First-principles data

When the 189Os nuclear gamma resonance (NGR) spectrum of OsLi₅O₅ (space group #12) is calculated with DFT-r2SCAN, the Os IS (vs. 189Ir source) is -0.04 mm/s.